Calculated properties

When KYC₂O₆ [C2/c] is calculated with r²SCAN, the EFG Vzz (C) is 2.90 ×10²¹ V/m² and the quadrupole asymmetry parameter for carbon is 0.24.
We ran r²SCAN on Sc3WRu4 [R-3m] and found that its nearest-neighbour W–Ru distance is 2.62 angstrom and its nearest-neighbour Sc–Ru distance is 2.66 angstrom.
When TiN(100) (Fm-3m) on top of AcH₂(111) (Fm-3m) is calculated with r2SCAN+rVV10, the work per unit area to separate the interface into two free surfaces is 1.15 J/m2, the shortest film–substrate distance is 2.00 angstrom and the contact potential difference (CPD) is 0.49 eV.
We ran HSE06 on LaB2O4F [Pbca] and found that its computed band gap Eg is 7.65 eV.
We ran r²SCAN on Mn₄Bi₃LaO₁₂ [Pm] and found that its nearest-neighbour Mn–O distance is 1.98 angstrom, its nearest-neighbour Bi–O distance is 2.31 angstrom and its nearest-neighbour La–O distance is 2.43 angstrom.
We ran r²SCAN on Ag2FeSnS4 [I-42m] and found that its average frequency weighted by the Ag partial VDOS is 69 1/cm, its average frequency weighted by the Fe partial VDOS is 173 1/cm, its average frequency weighted by the Sn partial VDOS is 137 1/cm and its average frequency weighted by the S partial VDOS is 243 1/cm.
We ran r2SCAN+rVV10 with HSE06 band edges on Ba_Pd in PdBaS₂ [Cmcm] (in the growth that favours it most) and found that its formation energy with the Fermi level at midgap is 2.10 eV.
When LiNbN2 [Pnma] is calculated with Boltzmann equation in the hybrid HSE06, the coherence fraction κC/κL at 300 K (HSE06, BTE) is 4.74 %, the lattice thermal conductivity anisotropy κ_max/κ_min at 300 K (HSE06) is 1.99, the HSE06 lattice thermal conductivity along the least conductive direction at 300 K is 6.63 W m⁻¹ K⁻¹, the mean fractional phonon linewidth ⟨Γ/ω⟩ at T = 300 K from HSE06 is 2.3 % and the orientationally averaged κph at T = 300 K from the BTE with HSE06 force constants is 9.09 W m⁻¹ K⁻¹.
When RbAmO2(CO3) [P63/mmc] is calculated with r²SCAN, the hole effective mass in the ab plane is 1.2 m_e.
We ran HSE06 + SOC on GaAsSb (Sb fraction 0.8125)/AlAs on a (001) In₀.₆₂₅Ga₀.₃₇₅As₀.₄₃₇₅P₀.₅₆₂₅ substrate and found that its electron barrier from the first layer into the second layer is -0.214 eV, its hole barrier from the first layer into the second layer is 1.29 eV, its computed band gap of the first layer is 0.684 eV and its computed band gap of the second layer is 1.76 eV.
When WSc₂MgN₄ [P6₃/mmc] is calculated with r²SCAN, the mass density is 6.92 g/cm^3 and the E_coh per atom is 6.10 eV per atom.
We ran r²SCAN on PbPd₅Mn₂ [C2/m] and found that its cell volume per atom is 15.9 Å³/atom.
When Al₁₂CaO₁₉ [P6₃mc] is calculated with r²SCAN (remark: signs depend on the cell's orientation), the r33 Pockels coefficient is 0.76 pm/V, the r51 Pockels coefficient is -0.62 pm/V and the r13 Pockels coefficient is -0.11 pm/V.
We ran HSE06 on Bi2B6O9 [C2] and found that its computed minimum direct band gap is 1.08 eV.
When Sn_Zr in ZrS [I4₁md] (1 in 18) is calculated with HSE06, the computed energy separation between the highest filled and lowest empty states is 0.073 eV.
We ran r²SCAN on rock-salt ThN [Fm-3m] and found that its electron occupation of the 6d subshell per thorium atom is 2.0, its normalized first moment of the occupied Th 6d projected density of states about EF is -2.92 eV, its electron occupation of the 5f subshell per thorium atom is 0.6, its normalized first moment of the occupied Th 5f projected density of states about EF is -2.35 eV, its electron occupation of the 2p subshell per nitrogen atom is 3.9 and its normalized first moment of the occupied N 2p projected density of states about EF is -3.60 eV.